Simulation summary

C2/m CuAl(11-2) on Fm-3m CaO(100) by r²SCAN+rVV10 → shortest nearest-neighbour distance across the interface 1.84 Å, dipole potential step across the interface 2.44 eV
bcc Mo(110) on top of cubic KHgF3(110) by r²SCAN+rVV10 → shortest nearest-neighbour distance across the interface 2.16 Å, dipole potential step across the interface -0.255 eV